formula	space group	theory	remark	heat of formation [eV per atom]
Ca2LuSbO6	C2/m	r2SCAN meta-GGA	-	-2.92
barium copper telluride BaCu2Te2	I4/mmm	r²SCAN+rVV10	-	-0.82
Ni2PtSn4	R-3m	r2SCAN meta-GGA	-	-0.31
CuGa2SeS3	P1	r2SCAN meta-GGA	-	-0.60
intermetallic CaYCu2Ga4	Amm2	r2SCAN meta-GGA	-	-0.49
KRaSiO3(OH)	P21	r2SCAN meta-GGA	-	-2.52
Cu2CoSbO5	C2/m	r²SCAN+U+rVV10	-	-1.15
TlNi2SbO6	R3	r²SCAN+U	-	-1.31
LaYCo	Immm	DFT (PBEsol)	-	-0.12
gold bismuth arsenide AuBi2As	R-3m	r²SCAN+rVV10	-	0.03
titanium cobalt palladium silicide TiCo2PdSi5	P3m1	r2SCAN meta-GGA	-	-0.42
intermetallic VNiCoGa	F-43m	RPA@PBEsol	doubtful: it includes the strain energy of another functional's geometry	-0.28
In2ZnN	Cmcm	r2SCAN meta-GGA	-	0.23
intermetallic MgWNi14	P4/mmm	r2SCAN meta-GGA	-	-0.01
PtSeO5	P-1	r²SCAN+rVV10	-	-0.57
intermetallic Pt2RhCoAl4	Cmmm	BLYP	doubtful: it includes the strain energy of another functional's geometry	-0.85
Zr4ZnSi	P4/mcc	r2SCAN meta-GGA	-	-0.50
Hf2TeO6	P21/c	r²SCAN+rVV10	-	-2.92
intermetallic RuFeCoGa	F-43m	MACE-MPA-0 (machine-learned potential)	-	-0.17
Sc2B2O	R-3m	r2SCAN meta-GGA	-	-1.87
cerium iridium oxide Ce6IrO12	R-3	SevenNet-l3i5 (machine-learned potential)	-	-3.04
intermetallic AuNiSn	P4/nmm	MACE-MPA-0 (machine-learned potential)	-	-0.14
TiPd2Pt9	P4/mmm	r2SCAN meta-GGA	-	-0.36
calcium vanadium oxide CaV4O6	P21/m	r²SCAN+U	-	-2.54